| Compound | Space group | Method | Remark | Result |
|---|---|---|---|---|
| rock-salt CaTe | - | PBE | - | cell volume 260.8 Å³; number of formula units Z 4 |
| HgSnSe | P4/nmm | PET-OMat-S (machine-learned potential) | doubtful: it relaxed to a cell whose proportions differ from the given one's by over 8% | cell volume 189.8 Å³; number of formula units Z 2 |
| Heusler TiRu2Sn | Fm-3m | PBEsol | - | cell volume (Z = 4) 240.8 Å³ |
| Mg2PSb3 | #36 | PET-MAD-S 1.6 (machine-learned potential) | - | cell volume 742.6 Å³; number of formula units Z 4 |